DFT results

BaCu2GaGe (P4/nmm) by r2SCAN → G-modulus 28.6 GPa, E 74.5 GPa, negative ratio of transverse to axial strain 0.30, density ρ 6.72 g/cm³, bulk modulus B 61.9 GPa, Ranganathan–Ostoja-Starzewski anisotropy index 1.3